First-principles data

compound & symmetry & functional & E$_{f}$ [eV atom⁻¹] \\
\hline
tetragonal SrAu$_{2}$F$_{8}$ & P4/nnc & r2SCAN+rVV10 & -2.1 \\
InGa3Sb2As2 & P3m1 & GGA-PBEsol & -0.1 \\